MgZnSe2 in Pna21, Mg vacancy / r²SCAN+rVV10 with HSE06 band edges / transition level ε(−1/−2) measured from the VBM 1.58 eV / transition level ε(−1/−2) measured down from the CBM 1.55 eV
SnNa2TeO6 in P-31c / r2SCAN / 11 component of the elastic stiffness tensor in Voigt notation 181 GPa / 12 component of the elastic stiffness tensor in Voigt notation 115 GPa / 13 component of the elastic stiffness tensor in Voigt notation 18.4 GPa / 33 component of the elastic stiffness tensor in Voigt notation 81.1 GPa / 44 component of the elastic stiffness tensor in Voigt notation 7.3 GPa / 15 component of the elastic stiffness tensor in Voigt notation 2.1 GPa
RhPt2Cu intermetallic in I4/mmm / r2SCAN / average volume of rhodium atoms by Bader partitioning 13.8 Å3 / average volume of platinum atoms by Bader partitioning 16.1 Å3 / average volume of copper atoms by Bader partitioning 10.0 Å3
rhodium arsenide (RhAs2) in P21/c / HSE06+SOC / intrinsic Seebeck coefficient at 600 K 194 uV/K / intrinsic Seebeck coefficient at 900 K 141 uV/K
La2Pd3Al4Sn intermetallic in P-4m2 / r2SCAN / small-sphere absorption in water over the 400–700 nm range 20 μm²/μm³ / small-sphere absorption in water over the 700–1350 nm range 6.9 μm²/μm³
ordered Sc0.5In0.5N in R-3m, +2.4% biaxial strain parallel to (0001), zero out-of-plane strain / r2SCAN / ⟨d_NN⟩ 2.315 Å / smallest first-neighbour distance of scandium 2.298 Å / distance from Sc to its farthest first-shell neighbor 2.298 Å
Ga2Te5 in I4/m, +1.5% uniaxial strain along [100] / HSE06 / lowest zone-center optical phonon frequency (negative if imaginary) 63.62 cm-1
CsHoZnTe3 in Cmcm / r²SCAN+rVV10 / 44 component of the elastic stiffness tensor in Voigt notation 8.2 GPa / 55 component of the elastic stiffness tensor in Voigt notation 18.6 GPa / 66 component of the elastic stiffness tensor in Voigt notation 15.7 GPa
Er2Te4O11 in C2/c / HSE06 (remark: 4f levels left out) / calculated smallest direct gap 4.71 eV / calculated band gap with SOC 4.59 eV / calculated direct band gap with SOC 4.68 eV
Al6Cd4O12Se in I-43m / r2SCAN / band-gap shift per unit pressure 45.5 meV/GPa / calculated band gap volume deformation potential -4.91 eV / calculated slope of the minimum direct gap vs. ln(V/V_0) -5.30 eV / bulk modulus 108 GPa
lithium yttrium niobium oxide (LiY2NbO6) in P21/c / r²SCAN+SOC / r2SCAN gap with SOC 4.07 eV
non-crystalline ZrO2–HfO2–Ta2O5 (80 mol% ZrO2, 14.7 mol% HfO2, 5.3 mol% Ta2O5) / r²SCAN+rVV10 (remark: a learned potential made the glass) / Cahill-Pohl minimum thermal conductivity at 300 K 1.0 W m⁻¹ K⁻¹ / high-temperature amorphous limit of thermal conductivity (Cahill–Pohl) 1.2 W m⁻¹ K⁻¹ / compressional wave velocity 5.45 km/s / transverse speed of sound 2.88 km/s